According to r2SCANh, BiAlCdTe in Pmn21 has a total spin moment of 0.00 μB per formula unit. According to PBE+U, PbV2P4O14 in P-1 has a magnetic moment per formula unit of 4.0 μB.